According to r2SCAN meta-GGA, orthorhombic perovskite CaZrS₃ (300 K) has an ω at 50% κ_ph accumulation (100 nm grains) of 60 cm^-1 and an ω at 90% κ_ph accumulation (100 nm grains) of 170 cm^-1.